ReOs2 (space group Cmcm), dilute Cu solute | DFT (r2SCAN) | heat of solution of Cu: 0.97 eV | heat of solution of Cu at saturation: 0.97 eV | change of volume by one atom of Cu: -1.7 Å³ | excess of the heat at saturation over that from the element: 0.00 eV